Computed values

## AlB2P2As (P3m1)
DFT (PBEsol) results
volume of the conventional unit cell (Z = 1): 90.26 Å³
volume per atom: 15.04 Å³

## SnP3 (R-3m)
DFT (PBEsol) results
volume of the conventional unit cell (hexagonal axes): 486.7 Å³
number of formula units Z: 6

## V5RuGe2 (P-4m2)
HSE06 hybrid DFT results
cell volume: 103.8 Å³
number of formula units Z: 1

## LiAlS2 (P3m1)
r²SCAN+rVV10 results
unit-cell volume (4 atoms): 78.00 Å³

## SnP (P-6m2)
PBE+D3(BJ) results
volume of the conventional unit cell: 43.53 Å³
number of formula units Z: 1

## Mo3TiS7Te (Pm)
rev-vdW-DF2 results
cell volume V: 227.3 Å³
number of atoms in the cell: 12

## NbCoBe4 (P6/mmm)
r2SCAN meta-GGA results
cell volume V: 121.0 Å³
number of atoms in the cell: 12

## SmPdSn (Pnma)
r2SCAN meta-GGA results
unit cell volume: 274.3 Å³
number of atoms in the cell: 12

## Ag3BiSe4 (Pmm2)
DFT (PBEsol) results
cell volume V (Z = 1): 219.3 Å³

## Ag2Te3O8 (P-1)
r2SCAN meta-GGA results
unit cell volume: 390.3 Å³
number of formula units Z: 2

## Nb2TiVO8 (Cm)
DFT (PBEsol) results
unit-cell volume: 300.2 Å³
number of atoms in the cell: 24

## LaAlZrO5 (C2)
r2SCAN meta-GGA results
unit cell volume (Z = 20): 1829 Å³
volume per atom: 11.43 Å³

## RbHf2TaN4 (P-6m2)
r2SCAN meta-GGA results
cell volume: 105.7 Å³
number of formula units Z: 1
volume per atom: 13.21 Å³

## hexagonal WC (P-6m2)
DFT-LDA results
volume of the unit cell: 20.22 Å³
number of formula units Z: 1
volume per atom: 10.11 Å³

## murdochite-type Mg6MnO8
r2SCAN meta-GGA results
cell volume: 585.0 Å³
number of atoms in the cell: 60

## rock-salt CdTe
DFT-LDA results
unit cell volume: 207.4 Å³
number of formula units Z: 4